Computed values

## fcc Au(110) on a cubic MgAl2O4(110) substrate
r2SCAN+rVV10 results
d_min (film–substrate): 2.21 Å
interfacial dipole shift: 0.354 eV

## trigonal PtSe2(0001) on a β-Mg2V2O7(001) substrate
r2SCAN+rVV10 results
d_min (film–substrate): 2.89 Å
interfacial dipole shift: 0.11 eV

## monoclinic TaS3(10-1) on an orthorhombic Ba2ZnSb2(010) substrate
r2SCAN+rVV10 results
d_min (film–substrate): 2.64 Å
interfacial dipole shift: 1.85 eV

## hexagonal TaSi2(0001) on a triclinic In4Sn3O12(001) substrate
r2SCAN+rVV10 results
d_min (film–substrate): 1.70 Å
interfacial dipole shift: -0.76 eV

## cubic DyH2(111) on a cubic HfO2(111) substrate
r2SCAN+rVV10 results
d_min (film–substrate): 2.16 Å
interfacial dipole shift: -0.54 eV

## hexagonal Dy(10-10) on a HfO2(010) [Pbca] substrate
r2SCAN+rVV10 results
d_min (film–substrate): 2.21 Å
interfacial dipole shift: -0.41 eV

## AlB2-type YSi2(11-20) on a fluorite-type RaF2(111) substrate
r2SCAN+rVV10 results
d_min (film–substrate): 2.19 Å
interfacial dipole shift: 0.86 eV

## fcc Au(110) on an orthorhombic Bi2S3(100) substrate
r2SCAN+rVV10 results
d_min (film–substrate): 2.48 Å

## cubic RhSi(110) on a cubic GaAs(110) substrate
r2SCAN+rVV10 results
d_min (film–substrate): 2.34 Å
interfacial dipole shift: 0.52 eV

## cubic Ir(100) on an orthorhombic ScAlN2(110) [wurtzite (10-10)] substrate
r2SCAN+rVV10 results
d_min (film–substrate): 2.03 Å
interfacial dipole shift: 2.43 eV

## cubic RhSi(110) on an orthorhombic KNbO3(010) substrate
r2SCAN+rVV10 results
d_min (film–substrate): 1.65 Å
interfacial dipole shift: 1.00 eV

## tetragonal Ti2N(110) on a tetragonal BaS3(100) substrate
r2SCAN+rVV10 results
d_min (film–substrate): 2.40 Å
interfacial dipole shift: -0.86 eV